Computed values

We ran r2SCAN on TlNiMnSe₃ (P2₁/m) and found that its magnetic moment is 0.38 μB per atom.

When Gd3YAl4O12 (Pm) is calculated with r2SCAN, the magnetic moment is 0.35 μB per atom.

When Co₅Os₃ (Cmmm) is calculated with r2SCAN, the magnetic moment is 1.00 μB per atom.

When UHCl₂ (P6₃/mmc) is calculated with r2SCAN+rVV10, the magnetic moment is 0.00 μB per atom.